First-principles data

When orthorhombic CdPtSn$_2$O$_6$ (Cmmm, orthorhombic) (at 1.5 GPa) is calculated with PET-OMat-S (machine-learned potential), the softest optical mode frequency at q = 0 (negative if unstable) is 64.60 1/cm. We ran r²SCAN+D3(BJ) on orthorhombic SO$_2$Cl$_2$ (Fdd2, orthorhombic) (at 4 GPa) and found that its softest optical mode frequency at q = 0 (negative if unstable) is -60.76 1/cm. When cubic Pd$_3$In (Pm$\bar{3}$m, cubic) (-1% uniaxial strain along [001]) is calculated with LDA, the softest optical mode frequency at q = 0 (negative if unstable) is 126.0 1/cm. We ran vdW-DF2 on TiCoCuSn (F-43m) and found that its softest optical mode frequency at q = 0 (negative if unstable) is 112.4 1/cm.